crystal  space group  system  experiment  theory  remark  result
(10-11) Au2Ga2Sn surface  P63/mmc  Au termination above Ga  -  r2SCAN  -  workfunction 4.39 eV
Ba2PdCl6  P21/c  -  -  r2SCAN+rVV10 shifted to the HSE06 gap  -  principal index of refraction at λ = 589 nm with vibration direction 34° from c 1.89; index of refraction for b-polarized light (589 nm) 1.92; refractive index at 589 nm in a direction 34° from the a axis 1.96
BaAu2SiTe3Se  P1  -  -  PBEsol  -  min. optical phonon freq. at Γ (imag. as negative) 22.45 cm⁻¹
DyPaN2Se  I4mm  -  -  r2SCAN  -  effective mass of electrons in the (001) plane 1.3 m₀; conduction-band effective mass along c 2.5 m₀
CaAu2F8  P4/mcc  -  -  r2SCAN  -  ΔE_hull 0.0 meV atom⁻¹; E_coh per atom 3.53 eV/atom; theoretical density 5.49 g/cm^3; formation enthalpy with spin-orbit coupling -2.096 eV/atom
(310) Ru2O5 surface  C2/c  -  -  r2SCAN  -  surface energy per unit area 1.17 J/m²
Cu4Ca2SiGeS8  Amm2  -  -  r2SCAN  doubtful  conduction-band effective mass 1.02 m₀
MgCoCr4O8  I-4m2  -  -  r2SCAN+U  -  VB1–VB2 splitting in the spin channel of the VBM 0.06 eV
FeI  F-43m  -  -  r2SCAN+U+rVV10  -  largest site-resolved magnetic moment 2.77 Bohr magnetons; magnetic polarization J 0.00 T; magnetic energy difference ΔE = E_other − EFM (lowest-energy other order) -25 meV per magnetic atom
K2BaV3F12  C2/m  -  -  r2SCAN+U  -  magnetic polarization J 0.28 T; spin polarization at EF 100 %
KTaO3/LaIn0.25Al0.75O3 heterojunction on a (001) SrTiO3 substrate  -  -  -  a dielectric-dependent hybrid with spin–orbit coupling  this method failed a lab check: barrier for electrons  CBO (LaIn0.25Al0.75O3 relative to KTaO3) 2.646 eV
Sr2Pt4Ge3P  P-4m2  -  -  r2SCAN  -  formation energy per atom -0.86 eV/atom
CsTmZnTe3  Cmcm  at a temperature of 300 K  -  r2SCAN+rVV10  -  v_median of heat carriers along the axis of largest κ 1.2 km/s; median heat-carrier lifetime in the most thermally conductive direction 13 ps
C10H13ClN4O3  P-1  -  -  r2SCAN+rVV10  -  electron DOS mass mde 5.3 m₀; CB effective density of states at 300 K 3e+20 cm^-3; energy separation to the next conduction band 0.02 eV; effective mass (holes) 12 m₀; hole DOS effective mass 9.3 m₀; effective density of states for holes at T = 300 K 7.1e+20 cm^-3
α-gallium mononitride  -  N interstitial (N_i)  -  HSE06  shallow levels aren't counted  maximum stable charge 3 e; lower limit of the stable charge-state range -1 e
ZrTi2Mo  P4/mmm  -  -  PET-MAD-S 1.6 (machine-learned potential)  -  C44 20.92 GPa; νH 0.392; polycrystalline longitudinal elastic wave velocity vl 4.753 km/s; polycrystalline shear wave velocity 2.006 km/s; Debye temperature ΘD from the average sound velocity 256.4 K
Sn3Ge2Te6  R-3m  -  -  r2SCAN+rVV10  -  exfoliation energy normalised by in-plane area 23.6 meV Å⁻²; E_exf 33 meV atom⁻¹; single-layer electronic density of states at the Fermi energy 0.51 per eV per atom; Φ_monolayer 5.14 eV; geometric thickness of one layer (without vdW radii) 18.44 angstrom
Nb2Co5ZnB2  P4/mbm  -  -  r2SCAN  -  formation energy per atom -0.30 eV/atom
Hg4BeSe5  I-4  -  -  HSE06  -  calculated minimum direct band gap 0.61 eV
ZrPt2S2Se4  P3m1  -  -  vdW-DF3-opt1  -  average DOS within approximately ±0.2 eV of the Fermi level 0.135 states/eV per atom
Cu2MoO5  C2/m  at a temperature of 300 K  -  r2SCAN  -  a-axis lattice thermal conductivity of a single 100 nm grain 1.8 W m⁻¹ K⁻¹; grain-interior phonon thermal conductivity parallel to b at 100 nm grain size 1.1 W m⁻¹ K⁻¹; intragranular κ_lat along the c axis (grain size 100 nm) 1.1 W m⁻¹ K⁻¹
M-type hexaferrite BaM  -  transition: Curie  Curie temperature 450 °C (ceramic)  HSE06 fit to orders, Monte Carlo  -  Curie temperature from HSE06 energy mapping 620 K
Ba7Ti2Ta4O21  R-3m  -  -  r2SCAN  -  average partial charge on barium by Bader partitioning 1.60 e; average partial charge on titanium by Bader partitioning 2.30 e; average partial charge on tantalum by Bader partitioning 2.91 e; average partial charge on oxygen by Bader partitioning -1.31 e
BaIr2Zn  R-3m  -  -  r2SCAN  -  unscreened Drude plasma frequency ħω_p 2.46 eV; minimum unscreened plasma energy over polarizations 1.16 eV; energy of the lowest-lying plasmon 6.36 eV; solar-weighted absorptance of an optically thick sample 47 %; luminous transmittance of a 10 nm thick film 39 %; bandwidth of hyperbolic dispersion 0.18 eV